revTPSS run on Cu10AlIn [P-62m] finished: unit cell volume (12 atoms) = 147.9 Å³
PBE run on InGaBAs3 [P3m1] finished: conventional cell volume (Z = 1) = 133.6 Å³, volume per atom = 22.27 Å³